UO2I (Cmcm) / r2SCAN+rVV10 / U 6d electron count per atom (filled states) 1.7 / centroid of the occupied U 6d PDOS (E_VBM = 0) -4.70 eV / U 5f electron count per atom (filled states) 2.6 / centroid of the occupied U 5f PDOS (E_VBM = 0) -2.15 eV / O 2p electron count per atom (filled states) 4.5 / centroid of the occupied O 2p PDOS (E_VBM = 0) -4.20 eV
C1 In1 Zr3 (Cmcm, #63) / DFT (r2SCAN) / Zr 4d electron count per atom (filled states) 2.9 / band center ε_4d − EF of occupied Zr states -1.94 eV / In 5s electron count per atom (filled states) 1.2 / band center ε_5s − EF of occupied In states -5.90 eV / In 5p electron count per atom (filled states) 2.5 / band center ε_5p − EF of occupied In states -1.96 eV
Fe1 K1 Mg1 O8 P2 (P21/c, #14) / r2SCAN+U / O 2p electron count per atom (filled states) 5.1 / centroid of the occupied O 2p PDOS (E_VBM = 0) -2.79 eV
MnGa2MoO8 (Cmmm) / r2SCAN+U / Mn 3d electron count per atom (filled states) 4.8 / centroid of the occupied Mn 3d PDOS (E_VBM = 0) -4.22 eV / Ga 4s electron count per atom (filled states) 0.5 / centroid of the occupied Ga 4s PDOS (E_VBM = 0) -6.13 eV / Ga 4p electron count per atom (filled states) 0.7 / centroid of the occupied Ga 4p PDOS (E_VBM = 0) -4.18 eV
C3 W2 Y4 Zn3 (C2/c, #15) / DFT (r2SCAN) / Y 4d electron count per atom (filled states) 2.2 / band center ε_4d − EF of occupied Y states -2.26 eV / W 5d electron count per atom (filled states) 4.9 / band center ε_5d − EF of occupied W states -2.93 eV / Zn 3d electron count per atom (filled states) 9.9 / band center ε_3d − EF of occupied Zn states -7.20 eV
La8CoNi2Rh (P2/m) / DFT (r2SCAN) / Ni 3d electron count per atom (filled states) 8.8 / band center ε_3d − EF of occupied Ni states -2.32 eV / Rh 4d electron count per atom (filled states) 8.3 / band center ε_4d − EF of occupied Rh states -2.89 eV
Ce1 In5 Pd1 (P4/mmm, #123) / DFT (r2SCAN) / Ce 5d electron count per atom (filled states) 2.5 / band center ε_5d − EF of occupied Ce states -2.51 eV / Ce 4f electron count per atom (filled states) 1.2 / band center ε_4f − EF of occupied Ce states -0.44 eV / Pd 4d electron count per atom (filled states) 9.3 / band center ε_4d − EF of occupied Pd states -3.62 eV
Ba2Ag6InAl (C2/m) / DFT (r2SCAN) / In 5p electron count per atom (filled states) 3.0 / band center ε_5p − EF of occupied In states -1.97 eV / Al 3p electron count per atom (filled states) 3.0 / band center ε_3p − EF of occupied Al states -2.24 eV
La4 N2 Se3 (C2/c, #15) / r2SCAN+rVV10 / Se 4p electron count per atom (filled states) 4.6 / centroid of the occupied Se 4p PDOS (E_VBM = 0) -1.67 eV
Cu1 In2 Na1 Se4 (I-4, #82) / r2SCAN+rVV10 / Cu 3d electron count per atom (filled states) 9.8 / centroid of the occupied Cu 3d PDOS (E_VBM = 0) -1.30 eV / In 5s electron count per atom (filled states) 1.0 / centroid of the occupied In 5s PDOS (E_VBM = 0) -6.33 eV / In 5p electron count per atom (filled states) 1.6 / Se 4p electron count per atom (filled states) 4.7
C1 La6 Rh2 (P21/c, #14) / DFT (r2SCAN) / La 5d electron count per atom (filled states) 2.1 / band center ε_5d − EF of occupied La states -1.69 eV / La 4f electron count per atom (filled states) 0.2 / band center ε_4f − EF of occupied La states -1.68 eV / Rh 4d electron count per atom (filled states) 8.3 / band center ε_4d − EF of occupied Rh states -2.55 eV
KY2Ti2O5S2 (P4/mmm) / DFT (r2SCAN) / K 3p electron count per atom (filled states) 6.0 / band center ε_3p − EF of occupied K states -16.08 eV / Y 4d electron count per atom (filled states) 1.3 / band center ε_4d − EF of occupied Y states -5.50 eV / Ti 3d electron count per atom (filled states) 2.1 / band center ε_3d − EF of occupied Ti states -5.57 eV
Pt9 Sc1 Y2 (P4/mmm, #123) / DFT (r2SCAN) / Y 4d electron count per atom (filled states) 2.2 / band center ε_4d − EF of occupied Y states -3.38 eV / Sc 3d electron count per atom (filled states) 1.8 / band center ε_3d − EF of occupied Sc states -3.09 eV / Pt 5d electron count per atom (filled states) 9.0 / band center ε_5d − EF of occupied Pt states -3.14 eV
C14H38N4NiO10 (P-1) / r2SCAN+rVV10 / C 2p electron count per atom (filled states) 2.7 / centroid of the occupied C 2p PDOS (E_VBM = 0) -6.58 eV / O 2p electron count per atom (filled states) 4.9 / centroid of the occupied O 2p PDOS (E_VBM = 0) -5.37 eV
As1 Pt4 Sb3 Sr2 (P-4m2, #115) / DFT (r2SCAN) / Pt 5d electron count per atom (filled states) 9.1 / band center ε_5d − EF of occupied Pt states -3.52 eV / Sb 5s electron count per atom (filled states) 1.7 / band center ε_5s − EF of occupied Sb states -10.04 eV / Sb 5p electron count per atom (filled states) 3.6 / band center ε_5p − EF of occupied Sb states -3.88 eV
(TeCl3)(AsF6) (P21/c) / r2SCAN+rVV10 / Te 5p electron count per atom (filled states) 2.1 / centroid of the occupied Te 5p PDOS (E_VBM = 0) -3.41 eV / Cl 3p electron count per atom (filled states) 5.2 / centroid of the occupied Cl 3p PDOS (E_VBM = 0) -1.11 eV / F 2p electron count per atom (filled states) 5.5 / centroid of the occupied F 2p PDOS (E_VBM = 0) -2.90 eV
Al1 In2 Ir2 Ni1 Zr3 (Amm2, #38) / DFT (r2SCAN) / In 5s electron count per atom (filled states) 1.1 / band center ε_5s − EF of occupied In states -6.24 eV / In 5p electron count per atom (filled states) 2.4 / band center ε_5p − EF of occupied In states -2.97 eV / Al 3p electron count per atom (filled states) 2.3 / band center ε_3p − EF of occupied Al states -3.11 eV
Ga3 Si2 Y3 (Cmcm, #63) / DFT (r2SCAN) / Si 3p electron count per atom (filled states) 2.9 / band center ε_3p − EF of occupied Si states -3.48 eV
As1 Ba6 Bi2 Sb1 (P21/c, #14) / r2SCAN+rVV10 / Ba 5p electron count per atom (filled states) 6.0 / centroid of the occupied Ba 5p PDOS (E_VBM = 0) -13.30 eV / Bi 6s electron count per atom (filled states) 1.9 / centroid of the occupied Bi 6s PDOS (E_VBM = 0) -9.16 eV / Bi 6p electron count per atom (filled states) 4.9 / centroid of the occupied Bi 6p PDOS (E_VBM = 0) -0.61 eV
Cl6 K2 Li1 V1 (Fm-3m, #225) / r2SCAN+U / K 3p electron count per atom (filled states) 6.0 / centroid of the occupied K 3p PDOS (E_VBM = 0) -12.28 eV / V 3d electron count per atom (filled states) 3.4 / centroid of the occupied V 3d PDOS (E_VBM = 0) -1.88 eV / Cl 3p electron count per atom (filled states) 5.6 / centroid of the occupied Cl 3p PDOS (E_VBM = 0) -2.19 eV
C16H13BrO2 (P21, #4) / r2SCAN+rVV10 / C 2p electron count per atom (filled states) 2.8 / centroid of the occupied C 2p PDOS (E_VBM = 0) -5.24 eV / H 1s electron count per atom (filled states) 0.7 / centroid of the occupied H 1s PDOS (E_VBM = 0) -6.07 eV / O 2p electron count per atom (filled states) 4.4 / centroid of the occupied O 2p PDOS (E_VBM = 0) -4.19 eV
Mg2RhAu4 (I4/mmm) / DFT (r2SCAN) / Rh 4d electron count per atom (filled states) 8.7 / band center ε_4d − EF of occupied Rh states -1.67 eV / Au 5d electron count per atom (filled states) 9.8 / band center ε_5d − EF of occupied Au states -4.57 eV
Ge1 O6 Ti1 V1 (P42nm, #102) / r2SCAN+U / Ti 3d electron count per atom (filled states) 1.8 / centroid of the occupied Ti 3d PDOS (E_VBM = 0) -3.95 eV / Ge 4s electron count per atom (filled states) 0.6 / centroid of the occupied Ge 4s PDOS (E_VBM = 0) -8.24 eV / Ge 4p electron count per atom (filled states) 0.9 / centroid of the occupied Ge 4p PDOS (E_VBM = 0) -5.47 eV
Pt5 Sr2 Zn5 (Pmmm, #47) / DFT (r2SCAN) / Pt 5d electron count per atom (filled states) 9.4 / band center ε_5d − EF of occupied Pt states -3.07 eV / Zn 3d electron count per atom (filled states) 10 / band center ε_3d − EF of occupied Zn states -7.45 eV